First-principles data

When electrons as charge carriers in Mo2TeSe2S (space group P3m1) is calculated with r²SCAN+SOC (remark: The undoped crystal's own electrons and holes change the coefficient by 10 μV/K or more up to 10²⁰ per cm³ at 300 K, up to 10²⁰ at 600 K and up to 10²⁰ at 900 K, and the second set's often at heavier doping and lower temperature too. Those values, of which some even have their sign reversed, hang on the overlap, and on giving electrons and holes the same relaxation time. r2SCAN can close a real gap. HSE06 gives these bands no gap), the 900 K Seebeck coefficient when doped to 1e+18 carriers per cubic centimeter is 2 uV/K, the 900 K Seebeck coefficient when doped to 1e+19 carriers per cubic centimeter is 0 uV/K and the 900 K Seebeck coefficient when doped to 1e+20 carriers per cubic centimeter is -20 uV/K. We ran r²SCAN+SOC on holes in BaSn2O3 (space group Imma) (remark: The undoped crystal's own electrons and holes change the coefficient by 10 μV/K or more up to 10¹⁸ per cm³ at 900 K, and the second set's often at heavier doping and lower temperature too. Those values hang on the gap, and on giving electrons and holes the same relaxation time. r2SCAN usually makes a gap too narrow. HSE06 gives these bands a gap of 1.28 eV) and found that its 900 K Seebeck coefficient when doped to 1e+18 carriers per cubic centimeter is 485 uV/K, its 900 K Seebeck coefficient when doped to 1e+19 carriers per cubic centimeter is 435 uV/K, its 900 K Seebeck coefficient when doped to 1e+20 carriers per cubic centimeter is 244 uV/K and its 900 K Seebeck coefficient when doped to 1e+21 carriers per cubic centimeter is 76 uV/K. We ran r²SCAN+SOC on electrons as charge carriers in zinc metasilicate (space group Ibam) and found that its 900 K Seebeck coefficient when doped to 1e+18 carriers per cubic centimeter is -533 uV/K, its 900 K Seebeck coefficient when doped to 1e+19 carriers per cubic centimeter is -337 uV/K and its 900 K Seebeck coefficient when doped to 1e+20 carriers per cubic centimeter is -155 uV/K. We ran HSE06+SOC on holes in SnF4 (space group I4/mmm) and found that its 900 K Seebeck coefficient when doped to 1e+18 carriers per cubic centimeter is 927 uV/K, its 900 K Seebeck coefficient when doped to 1e+19 carriers per cubic centimeter is 729 uV/K, its 900 K Seebeck coefficient when doped to 1e+20 carriers per cubic centimeter is 530 uV/K and its 900 K Seebeck coefficient when doped to 1e+21 carriers per cubic centimeter is 334 uV/K. We ran r²SCAN+SOC on electrons as charge carriers in IrAsS4 (space group C2/m) (remark: The undoped crystal's own electrons and holes change the coefficient by 10 μV/K or more up to 10¹⁹ per cm³ at 600 K and up to 10¹⁹ at 900 K, and the second set's often at heavier doping and lower temperature too. Those values hang on the gap, and on giving electrons and holes the same relaxation time. r2SCAN usually makes a gap too narrow. HSE06 gives these bands a gap of 0.91 eV) and found that its 900 K Seebeck coefficient when doped to 1e+18 carriers per cubic centimeter is -112 uV/K, its 900 K Seebeck coefficient when doped to 1e+19 carriers per cubic centimeter is -158 uV/K, its 900 K Seebeck coefficient when doped to 1e+20 carriers per cubic centimeter is -159 uV/K and its 900 K Seebeck coefficient when doped to 1e+21 carriers per cubic centimeter is -87 uV/K. We ran HSE06+SOC on electrons as charge carriers in In(TeO3)F (space group P21/c) and found that its 900 K Seebeck coefficient when doped to 1e+18 carriers per cubic centimeter is -720 uV/K, its 900 K Seebeck coefficient when doped to 1e+19 carriers per cubic centimeter is -522 uV/K, its 900 K Seebeck coefficient when doped to 1e+20 carriers per cubic centimeter is -324 uV/K and its 900 K Seebeck coefficient when doped to 1e+21 carriers per cubic centimeter is -136 uV/K. We ran r²SCAN+SOC on electrons as charge carriers in NaInSi2O6 (space group C2/c) and found that its 900 K Seebeck coefficient when doped to 1e+18 carriers per cubic centimeter is -531 uV/K, its 900 K Seebeck coefficient when doped to 1e+19 carriers per cubic centimeter is -335 uV/K and its 900 K Seebeck coefficient when doped to 1e+20 carriers per cubic centimeter is -153 uV/K. When p-type carriers in RbTbS2 (space group R-3m) is calculated with HSE, the 900 K Seebeck coefficient when doped to 1e+18 carriers per cubic centimeter is 719 uV/K, the 900 K Seebeck coefficient when doped to 1e+19 carriers per cubic centimeter is 521 uV/K, the 900 K Seebeck coefficient when doped to 1e+20 carriers per cubic centimeter is 325 uV/K and the 900 K Seebeck coefficient when doped to 1e+21 carriers per cubic centimeter is 155 uV/K. When p-type carriers in calcium molybdate (space group I41/amd) is calculated with HSE06+SOC (remark: The holes are so heavy that they may hop rather than move in bands, which the calculation assumes), the 900 K Seebeck coefficient when doped to 1e+18 carriers per cubic centimeter is 905 uV/K, the 900 K Seebeck coefficient when doped to 1e+19 carriers per cubic centimeter is 707 uV/K, the 900 K Seebeck coefficient when doped to 1e+20 carriers per cubic centimeter is 509 uV/K and the 900 K Seebeck coefficient when doped to 1e+21 carriers per cubic centimeter is 311 uV/K. When p-type carriers in ZnAlSbTe (space group R3m) is calculated with r²SCAN+SOC, the 900 K Seebeck coefficient when doped to 1e+18 carriers per cubic centimeter is 596 uV/K, the 900 K Seebeck coefficient when doped to 1e+19 carriers per cubic centimeter is 400 uV/K, the 900 K Seebeck coefficient when doped to 1e+20 carriers per cubic centimeter is 216 uV/K and the 900 K Seebeck coefficient when doped to 1e+21 carriers per cubic centimeter is 84 uV/K. We ran r²SCAN+SOC on electrons as charge carriers in ABW-type LiZnPO4·H2O and found that its 900 K Seebeck coefficient when doped to 1e+18 carriers per cubic centimeter is -557 uV/K, its 900 K Seebeck coefficient when doped to 1e+19 carriers per cubic centimeter is -360 uV/K and its 900 K Seebeck coefficient when doped to 1e+20 carriers per cubic centimeter is -175 uV/K. When p-type carriers in CdZn7Se8 (space group F-43m) is calculated with r²SCAN+SOC, the 900 K Seebeck coefficient when doped to 1e+18 carriers per cubic centimeter is 676 uV/K, the 900 K Seebeck coefficient when doped to 1e+19 carriers per cubic centimeter is 478 uV/K, the 900 K Seebeck coefficient when doped to 1e+20 carriers per cubic centimeter is 285 uV/K and the 900 K Seebeck coefficient when doped to 1e+21 carriers per cubic centimeter is 121 uV/K. When electrons in α-P3N5 (space group C2/c) is calculated with HSE06+SOC, the 900 K Seebeck coefficient when doped to 1e+18 carriers per cubic centimeter is -723 uV/K, the 900 K Seebeck coefficient when doped to 1e+19 carriers per cubic centimeter is -525 uV/K and the 900 K Seebeck coefficient when doped to 1e+20 carriers per cubic centimeter is -327 uV/K. When p-type carriers in BaSrHfSnO6 (space group F-43m) is calculated with HSE06+SOC, the 900 K Seebeck coefficient when doped to 1e+18 carriers per cubic centimeter is 838 uV/K, the 900 K Seebeck coefficient when doped to 1e+19 carriers per cubic centimeter is 639 uV/K, the 900 K Seebeck coefficient when doped to 1e+20 carriers per cubic centimeter is 441 uV/K and the 900 K Seebeck coefficient when doped to 1e+21 carriers per cubic centimeter is 243 uV/K. We ran r²SCAN+SOC on holes in BaAg2SnSeS3 (space group P1) (remark: The undoped crystal's own electrons and holes change the coefficient by 10 μV/K or more up to 10¹⁸ per cm³ at 900 K, and the second set's often at heavier doping and lower temperature too. Those values hang on the gap, and on giving electrons and holes the same relaxation time. r2SCAN usually makes a gap too narrow. HSE06 gives these bands a gap of 1.21 eV) and found that its 900 K Seebeck coefficient when doped to 1e+18 carriers per cubic centimeter is 332 uV/K, its 900 K Seebeck coefficient when doped to 1e+19 carriers per cubic centimeter is 344 uV/K and its 900 K Seebeck coefficient when doped to 1e+20 carriers per cubic centimeter is 166 uV/K. When electrons as charge carriers in majindeite (Mg2Mo3O8) is calculated with r²SCAN+U+SOC (remark: The electrons are so heavy that they may hop rather than move in bands, which the calculation assumes), the 900 K Seebeck coefficient when doped to 1e+18 carriers per cubic centimeter is -847 uV/K, the 900 K Seebeck coefficient when doped to 1e+19 carriers per cubic centimeter is -648 uV/K, the 900 K Seebeck coefficient when doped to 1e+20 carriers per cubic centimeter is -450 uV/K and the 900 K Seebeck coefficient when doped to 1e+21 carriers per cubic centimeter is -249 uV/K.